Computed values

Bi2 Te1 (space group P-3m1, No. 164)
functional: r2SCAN+D4
unit cell volume (Z = 3): 318.9 Å³

Al1 As1 Ga1 Sb1 (space group P3m1, No. 156)
functional: GGA-PBEsol
unit cell volume: 103.8 Å³
number of atoms in the cell: 4
volume per atom: 25.96 Å³

Ga2 La5 Ru1 (space group Pbam, No. 55)
functional: r²SCAN
unit cell volume: 470.9 Å³
number of formula units Z: 2

Al6 Mn1 Si2 (space group P-62m, No. 189)
functional: r²SCAN
unit cell volume (Z = 1): 138.7 Å³

Co2 Hf1 Ir2 Tl2 Zr1 (space group P-4m2, No. 115)
functional: MACE-MPA-0 (machine-learned potential)
unit cell volume: 134.6 Å³
number of atoms in the cell: 8

Al1 Cu2 Ga1 S4 (space group Fmm2, No. 42)
functional: r²SCAN
unit cell volume: 589.4 Å³
number of formula units Z: 4
volume per atom: 18.42 Å³

N2 Sn3 Zn1 (space group P6_3/mmc, No. 194)
functional: PET-MAD-S 1.6 (machine-learned potential)
unit cell volume: 198.1 Å³
number of atoms in the cell: 12
volume per atom: 16.51 Å³

Co1 Ni2 Se4 (space group C2/m, No. 12)
functional: r²SCAN
unit cell volume: 227.8 Å³
number of atoms in the cell: 14

Y2CdSe4 (space group P3m1)
functional: GGA-PBEsol
unit cell volume (7 atoms): 228.9 Å³
volume per atom: 32.70 Å³

lithium calcium orthosilicate (space group Pc, No. 7)
functional: GGA-PBEsol
unit cell volume: 185.1 Å³
number of formula units Z: 2

PdPt3Te3Se5 (space group R3)
functional: MACE-MPA-0 (machine-learned potential)
unit cell volume (hexagonal axes): 785.0 Å³
number of atoms in the cell: 36

In1 N6 Sc2 Y3 (space group P2/m, No. 10)
functional: GGA-PBEsol
unit cell volume: 156.8 Å³
number of atoms in the cell: 12

CaAl2SiO6 (space group C2)
functional: r²SCAN
unit cell volume: 421.2 Å³
number of formula units Z: 4

Cr2 Li1 O4 (space group Imma, No. 74)
functional: r2SCAN+U
unit cell volume: 269.6 Å³
number of formula units Z: 4

Mg4 O3 Se1 (space group Pm-3m, No. 221)
functional: LAK
unit cell volume: 100.8 Å³
number of formula units Z: 1

Ag2 S3 Sn1 Te1 Zn1 (space group Cm, No. 8)
functional: MN15
unit cell volume: 391.4 Å³
number of atoms in the cell: 16

magnesium thioindate (space group Fd-3m, No. 227)
functional: GGA-PBE
unit cell volume: 1292 Å³
number of formula units Z: 8
volume per atom: 23.07 Å³

copper monoxide (space group P4_2/mmc, No. 131)
functional: SCAN+rVV10
unit cell volume (Z = 2): 42.66 Å³

Al4 Zr5 (space group P6_3/mcm, No. 193)
functional: EAM (force field)
unit cell volume: 388.4 Å³
number of formula units Z: 2

In1 Pb1 Te2 (space group P4/mmm, No. 123)
functional: revPBE+D3(BJ)
unit cell volume: 125.4 Å³
number of atoms in the cell: 4

Au2 Cu1 Ta4 (space group Cmmm, No. 65)
functional: GGA-PBEsol
unit cell volume (Z = 2): 231.1 Å³

Pd5 Si1 Sn1 (space group R3m, No. 160)
functional: GGA-PBE
unit cell volume (hexagonal axes, Z = 3): 353.7 Å³

Na5NdO4 (space group Immm)
functional: r²SCAN
unit cell volume: 300.8 Å³
number of atoms in the cell: 20
volume per atom: 15.04 Å³

Hf2 Sb3 Sc3 (space group P6_3/mcm, No. 193)
functional: r²SCAN
unit cell volume (Z = 2): 358.7 Å³

Cu2 Li1 (space group P6/mmm, No. 191)
functional: GGA-PBE
unit cell volume: 38.12 Å³
number of formula units Z: 1

Ge3 Si2 Sn3 (space group R3m, No. 160)
functional: SOGGA11
unit cell volume (hexagonal axes, 24 atoms): 626.5 Å³

Pb2Mg2SSe3 (space group P3m1)
functional: PET-OMAD-S (machine-learned potential)
unit cell volume (8 atoms): 243.5 Å³

LiYPtSn (space group F-43m)
functional: r2SCAN-L
unit cell volume: 302.9 Å³
number of atoms in the cell: 16

SrIr3Ge7 (space group R-3c)
functional: r²SCAN
unit cell volume (hexagonal axes): 1140 Å³
number of atoms in the cell: 66

Si11 Sn1 (space group C2, No. 5)
functional: r2SCAN+rVV10
unit cell volume: 504.3 Å³
number of formula units Z: 2

Cd2 Mg1 Y2 Zn2 (space group C2/m, No. 12)
functional: GGA-PBEsol
unit cell volume (14 atoms): 299.4 Å³

N2 W1 Zn1 (space group P6_3/mmc, No. 194)
functional: HSE
unit cell volume: 78.08 Å³
number of atoms in the cell: 8